crystal; space group; functional; conventional cell volume (hexagonal axes) [Å³]; number of formula units Z; volume per atom [Å³]
In3 O7 P1; R3m; DFT (r2SCAN); 458.8; 3; 13.90